First-principles data

formula, space group, method, energy above hull [meV/atom], cohesive energy [eV/atom], density [g/cm³]
Rb2Cd2PdBr8, C2/m, r²SCAN+rVV10, 36, 2.77, 4.85
InNa5Cl8, Cmmm, r²SCAN+rVV10, 3, 3.29, 2.50